{"compound": "K2Na2SSe", "space_group": "P4mm", "system": "As(S) defect, 1 of 4 replaced", "method": "DFT-r2SCAN", "total spin magnetic moment of the cell [μB]": 1}
{"compound": "Y2Ni2Pt5Zn", "space_group": "P4/mbm", "method": "DFT-r2SCAN", "Y 4d orbital occupancy per atom": 2.1, "barycentre of the filled part of the Y 4d band referenced to the Fermi energy [eV]": -3.31, "Ni 3d orbital occupancy per atom": 8.9, "barycentre of the filled part of the Ni 3d band referenced to the Fermi energy [eV]": -1.71, "Pt 5d orbital occupancy per atom": 9.1, "barycentre of the filled part of the Pt 5d band referenced to the Fermi energy [eV]": -3.42}